First-principles data

| Compound | Space group | System | Method | Remark | Result |
|---|---|---|---|---|---|
| silver lanthanum double molybdate | I-4 | hole transport | HSE06 with spin–orbit coupling | The holes are so heavy that they may hop rather than move in bands, which the calculation assumes | (S²σ/τ)_max at room temperature 6.2 ×10¹⁰ W/(m K² s); (S²σ/τ)_max at T = 600 K 9.2 ×10¹⁰ W/(m K² s); (S²σ/τ)_max at T = 900 K 10 ×10¹⁰ W/(m K² s) |
| BaLaCuSeS2 | Cmcm | electrons | r2SCAN with spin–orbit coupling | - | thermopower S with 1e+18 carriers/cm³ at room temperature -460 μV/K; thermopower S with 1e+19 carriers/cm³ at room temperature -265 μV/K; thermopower S with 1e+20 carriers/cm³ at room temperature -100 μV/K; thermopower S with 1e+21 carriers/cm³ at room temperature -23 μV/K |